Formula, Symmetry, Case, Method, Remark, Result
orthorhombic CaRhZn, #62, -, r2SCAN meta-GGA, -, volume 19 Å^3/atom
Bi4HgSeS6, C2/m, -, r2SCAN+rVV10, -, calculated bandgap 1.2 eV
trigonal BaH2CdO2Cl2, #156, -, rev-vdW-DF2, -, hole effective mass mh* harmonically averaged over directions 2.507 m₀
Br, Fmmm, at 2 GPa, rev-vdW-DF2, -, lowest zone-center optical phonon frequency (negative if imaginary) 40.70 cm^-1
cubic Fe2TiSi, #225, "phosphorus on the silicon site (P_Si), Δμ at the growth limit of lowest defect ΔHf", r2SCAN with HSE06 band edges, -, "E_f(q = +1, EF = E_VBM) 0.54 eV; E_f(q = 0, EF = E_VBM) 2.46 eV"
tetragonal CuPS3, #136, 4 GPa, r2SCAN+D4, -, lowest zone-center optical phonon frequency (negative if imaginary) 47.81 cm^-1; mean electronic dielectric constant ε∞ 7.399; static refractive index n(0) averaged over directions 2.720
"film of ZnSe(100) (F-43m) on InGaP2(001) (P-4m2) [zincblende (100)], fit 4", -, -, HSE06 hybrid DFT, not checked against measurements, valence-band offset (ZnSe minus InGaP2) -0.13 eV; conduction-band offset (ZnSe minus InGaP2) 0.42 eV
monoclinic C6H10CdCl4N2, #14, -, r2SCAN+rVV10, -, stiffness matrix element C11 43.5 GPa; stiffness matrix element C12 21.3 GPa; stiffness matrix element C13 23.8 GPa; stiffness matrix element C22 28.0 GPa; stiffness matrix element C23 20.2 GPa; stiffness matrix element C33 32.5 GPa
trigonal Fe2CoIr6, #162, (0001) plane strained biaxially by +3%, PET-OMat-S (machine-learned potential), -, lowest zone-center optical phonon frequency (negative if imaginary) 77.66 cm^-1
CsRbSrSe2O8, R3m, -, DFT (PBEsol), without LO-TO splitting, highest optical phonon frequency at Γ 885 cm^-1
tetragonal Mg6IrZn, #139, -, r2SCAN meta-GGA, -, electron occupation of the 5d subshell per iridium atom 8.8; centroid of the occupied Ir 5d PDOS (EF = 0) -2.40 eV; electron occupation of the 3d subshell per zinc atom 10; centroid of the occupied Zn 3d PDOS (EF = 0) -7.83 eV
orthorhombic Y5Co5Ga, #63, "(001) surface plane, half a layer of Ga termination above Co", r2SCAN meta-GGA, -, work function Φ 3.8 eV
BP(110) (F-43m) on a SnO2(110) (P42/mnm) substrate, -, -, r2SCAN+rVV10, -, work of separation W_sep 1.72 J m⁻²; minimum interfacial distance 1.39 Å; interface dipole potential -0.65 eV
tetragonal ZnMnGa4Se8, #81, at a temperature of 300 K, r2SCAN+rVV10, -, κph 6.6 W m⁻¹ K⁻¹; isotopically pure lattice thermal conductivity 6.8 W m⁻¹ K⁻¹; lattice thermal conductivity of a polycrystal with 100 nm grains 3.4 W m⁻¹ K⁻¹; lattice component of thermal diffusivity 4.1 mm²/s; volumetric specific heat at constant volume 1.62 MJ/(m³ K); specific-heat-weighted anharmonic phonon linewidth in percent of frequency 0.78
orthorhombic Hf2N (dihafnium nitride), #58, -, r2SCAN+rVV10, -, calculated bandgap 0.0 eV
tetragonal Sr2MnHfO6, #123, -, HSE06 hybrid DFT, -, calculated Eg (direct) 1.42 eV; calculated energy gap including spin-orbit interaction 1.42 eV